| compound | space group | method | result |
|---|---|---|---|
| Zr$_6$SnPb | Pm$\bar{3}$ | DFT (r2SCAN) | enthalpy of formation -0.32 eV atom⁻¹ |
| Sr2NaAuO4 | P4/mmm | MS-PBEl | electron band mass 0.66 m_0 |